Simulation summary

CeMg8Zr in P-6m2 was studied in GGA-PBE, where its unit cell volume (Z = 1) equals 232.3 Å³.
Ba2HgWO6 in Fm-3m was studied in r2SCANh, where its unit cell volume equals 600.4 Å³, its number of atoms in the cell equals 40 and its volume per atom equals 15.01 Å³.
Within DFT-LDA, InAlN2 in I-42d is found to have a unit cell volume of 199.0 Å³ and a number of formula units Z of 4.
Within r2SCAN+rVV10, RbBi2IF6 in C2 is found to have a unit cell volume of 375.0 Å³ and a number of atoms in the cell of 20.
Within EAM (force field), Ta4CoNi in I422 is found to have a unit cell volume of 187.0 Å³ and a number of formula units Z of 2.
Ta8Se3S in I4mm was studied in rev-vdW-DF2, where its unit cell volume (24 atoms) equals 445.1 Å³ and its volume per atom equals 18.55 Å³.
Al4GeC4 in P6_3mc was studied in r²SCAN, where its unit cell volume (18 atoms) equals 208.6 Å³.
Within GGA-PBE, BaNi2(PO4)2 in R-3 is found to have a unit cell volume (hexagonal axes) of 483.6 Å³, a number of atoms in the cell of 39 and a volume per atom of 12.40 Å³.
zinc-blende ZnS was studied in GGA-PBEsol, where its unit cell volume (8 atoms) equals 153.8 Å³.
Ti4Co4Ge7 in I4/mmm was studied in r²SCAN, where its unit cell volume (60 atoms) equals 823.8 Å³ and its volume per atom equals 13.73 Å³.
Within GGA-PBEsol, Mn3Sn in P6_3/mmc is found to have a unit cell volume (8 atoms) of 106.0 Å³.
PtZnGe4N4 in P4_2/mcm was studied in r²SCAN, where its unit cell volume (Z = 2) equals 623.2 Å³.